Computed values

Calculations on trigonal CaIr₂O₆ in P-31m, no. 162 with DFT-PBEsol (remark: doubtful) yield a unit-cell volume (9 atoms) of 114.8 Å³.
With r2SCAN+D3, we obtain for fluorite-type CoSi2 in Fm-3m a unit-cell volume of 148.1 Å³ and a number of formula units Z of 4.
With DFT-PBEsol, we obtain for trigonal Ge₇SiC₄ in P3m1, no. 156 a volume of the unit cell of 178.6 Å³ and a number of atoms in the cell of 12.
Calculations on cubic Sc₄Se₃S in Pm-3m, no. 221 with r2SCAN-L yield a unit cell volume of 157.6 Å³ and a number of atoms in the cell of 8.
With r2SCANh, we obtain for tetragonal BeHg₃Te₄ in I-42m, no. 121 a unit-cell volume (16 atoms) of 502.0 Å³ and a volume per atom of 31.38 Å³.
Calculations on cubic B₄AsP₃ in P-43m, no. 215 with WC yield a volume of the conventional unit cell of 96.52 Å³ and a number of formula units Z of 1.
Calculations on hexagonal Sc₂SeS in P6₃/mmc, no. 194 with DFT-PBEsol yield a conventional cell volume of 145.9 Å³ and a number of formula units Z of 2.
With PET-OMat-S (machine-learned potential), we obtain for SrNiGe3 in I4mm a cell volume (10 atoms) of 194.9 Å³.
Calculations on 2H-zinc(II) sulfide with DFT (LDA) yield a cell volume V (4 atoms) of 74.68 Å³.
With DFT-r2SCAN, we obtain for trigonal Au₂AgIn in P3m1, no. 156 a unit cell volume of 75.63 Å³ and a number of atoms in the cell of 4.
Calculations on NbMoAlC in P-3m1 with DFT-r2SCAN yield a cell volume (8 atoms) of 110.9 Å³.
With DFT-PBEsol, we obtain for Ta6WMo5 in Immm a volume of the unit cell (Z = 2) of 392.3 Å³ and a volume per atom of 16.35 Å³.
Calculations on FeB-type MnB in Pnma with SevenNet-0 (machine-learned potential) yield a volume of the conventional unit cell (8 atoms) of 66.67 Å³ and a volume per atom of 8.334 Å³.
Calculations on orthorhombic SrNbNO₂ in Ima2, no. 46 with WC yield a unit cell volume (Z = 4) of 263.7 Å³.
With r2SCAN+rVV10, we obtain for CaInSe2 in P4/mmm a unit cell volume (Z = 1) of 101.7 Å³.
With DFT-r2SCAN, we obtain for ilmenite sodium metabismuthate a conventional cell volume (hexagonal axes) of 429.6 Å³, a number of atoms in the cell of 30 and a volume per atom of 14.32 Å³.